Calculated properties

| Compound | Symmetry | Functional | Result |
|---|---|---|---|
| NbOF3 | Cmcm | r2SCAN+rVV10 | nearest neighbours (Nb–F) 1.87 Å; nearest neighbours (Nb–O) 1.88 Å |
| orthorhombic FeAs4 | No. 20 | DFT-r2SCAN | nearest neighbours (Fe–As) 2.30 Å |
| NaYGe2O6 | C2/c | DFT-r2SCAN | nearest neighbours (Ge–O) 1.71 Å; nearest neighbours (Y–O) 2.16 Å; nearest neighbours (Na–O) 2.43 Å |
| orthorhombic CsSr2OsO5 | No. 71 | DFT-r2SCAN | nearest neighbours (Os–O) 1.97 Å; nearest neighbours (Sr–O) 2.50 Å; nearest neighbours (Cs–O) 3.10 Å |
| tetragonal Ba2Zn3InGa4 | No. 115 | DFT-r2SCAN | nearest neighbours (Zn–Ga) 2.63 Å; nearest neighbours (In–Ga) 2.76 Å; nearest neighbours (Ba–Ga) 3.45 Å |
| monoclinic KCaTaS4 | No. 11 | r2SCAN+rVV10 | nearest neighbours (Ta–S) 2.25 Å; nearest neighbours (Ca–S) 2.89 Å; nearest neighbours (K–S) 3.13 Å |
| monoclinic HfI4 (hafnium(IV) iodide) | No. 15 | r2SCAN+rVV10 | nearest neighbours (Hf–I) 2.70 Å |
| rhombohedral Li2ZnSnF6 | No. 146 | DFT-r2SCAN | nearest neighbours (Li–F) 1.89 Å; nearest neighbours (Zn–F) 2.05 Å; nearest neighbours (Sn–F) 2.38 Å |
| Ac3NiGa2O9 | P-3m1 | r2SCAN+U | nearest neighbours (Ga–O) 1.96 Å; nearest neighbours (Ni–O) 1.97 Å; nearest neighbours (Ac–O) 2.75 Å |
| orthorhombic Ce3PuO7 | No. 63 | r2SCAN+U | nearest neighbours (Pu–O) 2.22 Å; nearest neighbours (Ce–O) 2.31 Å |
| Ti6Co2N | P21/c | DFT-r2SCAN | nearest neighbours (Ti–N) 2.05 Å; nearest neighbours (Ti–Co) 2.32 Å |
| orthorhombic CaCu2ZnSi | No. 44 | DFT-r2SCAN | nearest neighbours (Cu–Si) 2.30 Å; nearest neighbours (Zn–Si) 2.43 Å; nearest neighbours (Ca–Cu) 3.12 Å |
| tetragonal TmCu2Ge2 | No. 139 | DFT-r2SCAN | nearest neighbours (Cu–Ge) 2.41 Å; nearest neighbours (Tm–Ge) 3.07 Å |
| triclinic Sr4HfZr3O12 | No. 2 | DFT-r2SCAN | nearest neighbours (Hf–O) 2.09 Å; nearest neighbours (Zr–O) 2.09 Å; nearest neighbours (Sr–O) 2.52 Å |
| monoclinic SrPtZn11 | No. 12 | DFT-r2SCAN | nearest neighbours (Pt–Zn) 2.56 Å; nearest neighbours (Zn–Zn) 2.56 Å; nearest neighbours (Sr–Zn) 3.21 Å |
| tetragonal MnNi2PdN | No. 123 | DFT-r2SCAN | nearest neighbours (Ni–N) 1.89 Å; nearest neighbours (Mn–N) 1.97 Å; nearest neighbours (Mn–Pd) 2.68 Å |
| orthorhombic Li5BS4 | No. 59 | DFT-r2SCAN | nearest neighbours (B–S) 1.97 Å; nearest neighbours (Li–S) 2.41 Å |
| monoclinic C6H2CdN2O4 | No. 14 | r2SCAN+rVV10 | nearest neighbours (C–H) 1.08 Å; nearest neighbours (C–O) 1.24 Å; nearest neighbours (C–N) 1.33 Å; nearest neighbours (Cd–O) 2.24 Å |
| orthorhombic MgMnPt2 | No. 65 | DFT-r2SCAN | nearest neighbours (Mg–Pt) 2.72 Å; nearest neighbours (Mn–Pt) 2.72 Å |
| Mg2AuGa3 | Pmm2 | DFT-r2SCAN | nearest neighbours (Ga–Ga) 2.48 Å; nearest neighbours (Au–Ga) 2.54 Å; nearest neighbours (Mg–Au) 2.89 Å; nearest neighbours (Mg–Ga) 2.93 Å |
| monoclinic Sr2MnSnCl8 | No. 10 | r2SCAN+U+rVV10 | nearest neighbours (Mn–Cl) 2.56 Å; nearest neighbours (Sn–Cl) 2.78 Å; nearest neighbours (Sr–Cl) 2.85 Å |
| orthorhombic Ba2SrIn3 | No. 65 | DFT-r2SCAN | nearest neighbours (Sr–In) 3.45 Å; nearest neighbours (Ba–In) 3.54 Å |
| tetragonal Y4ScZn | No. 123 | DFT-r2SCAN | nearest neighbours (Y–Zn) 3.10 Å; nearest neighbours (Y–Sc) 3.43 Å |
| orthorhombic LiScHfS4 | No. 74 | DFT-r2SCAN | nearest neighbours (Li–S) 2.41 Å; nearest neighbours (Hf–S) 2.53 Å; nearest neighbours (Sc–S) 2.58 Å |
| trigonal Sr3ZnTa2O9 (strontium zinc tantalate) | No. 164 | DFT-r2SCAN | nearest neighbours (Ta–O) 1.91 Å; nearest neighbours (Zn–O) 2.06 Å; nearest neighbours (Sr–O) 2.82 Å |
| orthorhombic WCoRh2 | No. 38 | DFT-r2SCAN | nearest neighbours (Co–Rh) 2.60 Å; nearest neighbours (W–Rh) 2.61 Å; nearest neighbours (Rh–Rh) 2.64 Å |
| monoclinic Ag2MgNpS4 | No. 10 | DFT-r2SCAN | nearest neighbours (Mg–S) 2.62 Å; nearest neighbours (Np–S) 2.67 Å; nearest neighbours (Ag–S) 2.70 Å |
| monoclinic Co3Ge4 | No. 12 | DFT-r2SCAN | nearest neighbours (Co–Ge) 2.31 Å; nearest neighbours (Co–Co) 2.36 Å |
| orthorhombic Rb3AlP2 | No. 72 | r2SCAN+rVV10 | nearest neighbours (Al–P) 2.45 Å; nearest neighbours (Rb–Rb) 3.26 Å; nearest neighbours (Rb–P) 3.31 Å |
| triclinic C16H26Cl2N4O4Pt | No. 2 | r2SCAN+rVV10 | nearest neighbours (H–O) 1.01 Å; nearest neighbours (H–C) 1.09 Å; nearest neighbours (N–O) 1.27 Å; nearest neighbours (N–C) 1.30 Å; nearest neighbours (N–Pt) 2.00 Å; nearest neighbours (Pt–Cl) 2.33 Å |
| orthorhombic FrAgS | No. 63 | r2SCAN+rVV10 | nearest neighbours (Ag–S) 2.36 Å; nearest neighbours (Fr–S) 3.61 Å |
| monoclinic C12H8Cl2N2 | No. 14 | r2SCAN+rVV10 | nearest neighbours (C–H) 1.08 Å; nearest neighbours (N–N) 1.26 Å; nearest neighbours (C–C) 1.38 Å; nearest neighbours (C–Cl) 1.73 Å |